Simulation summary

Crystal; Space group; System; Functional; Result
BaCu4S3; Cmcm; -; HSE06+SOC; "thermopower S (undoped, a direction, 600 K) 390 μV/K; thermopower S (undoped, a direction, 900 K) 290 μV/K; thermopower S (undoped, b direction, 600 K) -437 μV/K; thermopower S (undoped, b direction, 900 K) -332 μV/K; intrinsic Seebeck coefficient along the c axis at 600 K -608 μV/K; intrinsic Seebeck coefficient along the c axis at 900 K -446 μV/K"
tetragonal BaGaAlSe4; P4/nbm; hole transport; r2SCAN+SOC; "Seebeck coefficient S at T = 900 K and doping concentration 1e+18 cm⁻³ 709 μV/K; Seebeck coefficient S at T = 900 K and doping concentration 1e+19 cm⁻³ 511 μV/K; Seebeck coefficient S at T = 900 K and doping concentration 1e+20 cm⁻³ 315 μV/K; Seebeck coefficient S at T = 900 K and doping concentration 1e+21 cm⁻³ 130 μV/K"